Calculated properties

We ran r²SCAN on InPdZrLi (F-43m) (temperature: 300) and found that its κ$_L$ along the highest-κ direction at room temperature (r2SCAN, BTE) is 9.94 W/(m·K), its isotropic average of the lattice thermal conductivity tensor at room temperature without isotopic disorder (phonon Boltzmann equation, r2SCAN meta-GGA) is 10.51 W/(m·K), its four-phonon scattering rate of heat-carrying phonons normalized to their total rate at room temperature (Boltzmann equation, r2SCAN functional) is 12.7 %, its phonon mean free path at 50% cumulative lattice thermal conductivity at room temperature (BTE, r2SCAN) is 41.1 nm, its lattice thermal conductivity along the a axis at room temperature from the Boltzmann transport equation with r2SCAN is 9.94 W/(m·K) and its b-axis κ$_l$ at room temperature obtained by solving the BTE with the r²SCAN functional is 9.94 W/(m·K).
When NpPb$_2$CsO$_6$ (R3) is calculated with r2SCAN shifted to the HSE06 gap, the ordinary refractive index at 589 nm is 2.30 and the n$_c$(589 nm) is 2.18.
When ZnHgMgSe$_3$ (P3m1) is calculated with GGA-PBEsol, the Hill-averaged shear modulus G$_H$ is 17.16 GPa, the modulus of elasticity (Hill average) is 46.46 GPa, the stiffness matrix element C11 is 80.68 GPa, the stiffness matrix element C12 is 41.50 GPa and the stiffness matrix element C13 is 36.38 GPa.
We ran GGA-PBEsol on Hg$_2$MgS$_3$ (Cm) (Cm ordered phase) and found that its conduction-band effective mass is 0.06 m_e.
When CoPtCrO6 (C2/c) is calculated with r2SCAN+U, the occupation n_3d per Co atom is 6.9, the centre of gravity of the occupied Co 3d states with respect to the Fermi energy is -4.57 eV, the occupation n_5d per Pt atom is 7.4, the centre of gravity of the occupied Pt 5d states with respect to the Fermi energy is -4.63 eV, the occupation n_3d per Cr atom is 4.0 and the centre of gravity of the occupied Cr 3d states with respect to the Fermi energy is -3.27 eV.
We ran r2SCAN+rVV10 on C$_{20}$H$_{18}$Cl$_4$N$_8$Pd$_2$ (P-1) and found that its electron DOS effective mass is 10 m_e, its conduction-band effective DOS at room temperature is 8e+20 cm^-3, its E$_{CB2}$ − E$_{CB1}$ is 0.00 eV, its effective mass of a hole (m*$_h$) is 14 m_e, its valence band DOS mass is 10 m_e and its effective density of states in the valence band at room temperature is 8.1e+20 cm^-3.
We ran r2SCAN+rVV10 on AuSrBa (P3m1) and found that its R(450 nm) is 63 %, its R(550 nm) is 66 %, its R(633 nm) is 68 % and its R(650 nm) is 69 %.
When hole transport in In$_3$YS$_6$ (P2$_1$/m) is calculated with r2SCAN + spin-orbit coupling, the S (300 K, doping 1e+18 cm⁻³) is 610 μV K⁻¹, the S (300 K, doping 1e+19 cm⁻³) is 412 μV K⁻¹, the S (300 K, doping 1e+20 cm⁻³) is 219 μV K⁻¹ and the S (300 K, doping 1e+21 cm⁻³) is 49 μV K⁻¹.
When Sn$_2$Pd$_2$TiHf (Pm) is calculated with r²SCAN, the distance to the convex hull is 6 meV per atom, the E$_{coh}$ is 4.99 eV per atom, the theoretical density is 9.20 g/cm³ and the formation energy E$_f$ calculated with spin–orbit coupling (SOC) is -0.697 eV per atom.
We ran r²SCAN on Pt$_{14}$IrCo (Amm2) and found that its main component V$_{zz}$ of the EFG tensor at Co is 1.71 ×10²¹ V/m², its Co quadrupolar coupling magnitude is 17.4 MHz and its position of the highest-frequency peak in the cobalt NQR spectrum is 3.46 MHz.
We ran HSEsol on Mg16Sn8Ge8AsN31 (P1) and found that its calculated E$_g$ (with SOC) is 2.44 eV and its theoretical density is 4.92 g/cm³.
When Zr5VFe4 (P4/mmm) is calculated with r²SCAN, the occupation n_4d per Zr atom is 3.2, the centre of gravity of the occupied Zr 4d states with respect to the Fermi energy is -2.01 eV, the occupation n_3d per V atom is 3.8, the centre of gravity of the occupied V 3d states with respect to the Fermi energy is -1.53 eV, the occupation n_3d per Fe atom is 6.9 and the centre of gravity of the occupied Fe 3d states with respect to the Fermi energy is -1.57 eV.
When AuAlTe2 (P-1) is calculated with r2SCAN+rVV10, the occupation n_5d per Au atom is 9.7, the normalized first moment of the occupied Au 5d projected density of states about the VBM is -4.21 eV, the occupation n_3p per Al atom is 2.0, the occupation n_5s per Te atom is 1.8, the normalized first moment of the occupied Te 5s projected density of states about the VBM is -10.95 eV and the occupation n_5p per Te atom is 4.3.
We ran r2SCAN+rVV10 on Ti$_4$ScP$_5$ (P6$_3$/mmc) and found that its theoretical density is 4.08 g/cm³, its formation energy with respect to competing phases is 37 meV per atom, its E$_{coh}$ is 5.53 eV per atom and its total DOS at the Fermi energy is 0.30 per eV per atom.
We ran r2SCAN+rVV10 on In$_4$GeSb$_2$Te (I-42m) and found that its incompressibility is 45 GPa.
We ran r²SCAN on SrCa2Zn (P4mm) and found that its ħω_p is 3.83 eV, its rms electron group velocity at E$_F$ is 4.59 ×10⁵ m/s, its λ × ρ$_0$ is 17.4 ×10⁻¹⁶ Ω m², its lowest plasma frequency ω$_p$ is 3.73 eV, its largest principal plasma frequency is 4.03 eV and its ρ$_{0λ}$ along the best axis is 16.4 ×10⁻¹⁶ Ω m².